{"formula": "ThHf2N4", "sg": "Cmcm", "xc": "r²SCANh", "conventional cell volume [Å³]": 371.0, "number of atoms in the cell": 28}
{"formula": "tetragonal HfGe2O6", "sg": "P4_2/mnm", "xc": "r2SCAN meta-GGA", "conventional cell volume (Z = 2) [Å³]": 187.0}
{"formula": "tetragonal SnK2GeCl6", "sg": "P4/mmm", "xc": "DFT (PBEsol)", "conventional cell volume (10 atoms) [Å³]": 303.2, "volume per atom [Å³]": 30.32}
{"formula": "Mg3La3Zn2Al", "sg": "P-62m", "xc": "HSE06 hybrid DFT", "conventional cell volume [Å³]": 234.5, "number of formula units Z": 1}
{"formula": "EuZrS3", "sg": "Pnma", "xc": "r2SCAN meta-GGA", "conventional cell volume [Å³]": 443.2, "number of atoms in the cell": 20}
{"formula": "hexagonal InNi2CoSb", "sg": "P-6m2", "xc": "optB88-vdW", "conventional cell volume [Å³]": 80.56, "number of formula units Z": 1, "volume per atom [Å³]": 16.11}
{"formula": "MgZnSn2As4", "sg": "Pc", "xc": "HSE06 hybrid DFT", "conventional cell volume (16 atoms) [Å³]": 425.7}
{"formula": "orthorhombic Rh3Ta2", "sg": "Fdd2", "xc": "DFT (PBEsol)", "conventional cell volume [Å³]": 607.0, "number of atoms in the cell": 40}
{"formula": "cubic HfO2", "sg": "Fm-3m", "xc": "MACE-MPA-0 (machine-learned potential)", "conventional cell volume [Å³]": 130.5, "number of formula units Z": 4}
{"formula": "CuIn3Te5", "sg": "P3m1", "xc": "r²SCAN+rVV10", "conventional cell volume (Z = 1) [Å³]": 291.1}
{"formula": "rhombohedral Mo2VTaO11", "sg": "R3m", "xc": "vdW-DF-C09", "conventional cell volume (hexagonal axes, 45 atoms) [Å³]": 642.5}
{"formula": "orthorhombic Co2C", "sg": "Pnnm", "xc": "r2SCAN meta-GGA", "conventional cell volume [Å³]": 54.06, "number of formula units Z": 2}
{"formula": "rhombohedral TiY3O6", "sg": "R3", "xc": "DFT (PBEsol)", "conventional cell volume (hexagonal axes, 30 atoms) [Å³]": 393.4, "volume per atom [Å³]": 13.11}
{"formula": "orthorhombic Ga3PdMg2", "sg": "Pmm2", "xc": "HSE06 hybrid DFT", "conventional cell volume [Å³]": 105.6, "number of formula units Z": 1}
{"formula": "tetragonal SnMgLa6", "sg": "P4/mmm", "xc": "r2SCAN meta-GGA", "conventional cell volume (Z = 1) [Å³]": 264.2}
{"formula": "cubic BiSr", "sg": "Pm-3m", "xc": "DFT-LDA", "conventional cell volume [Å³]": 65.30, "number of formula units Z": 1}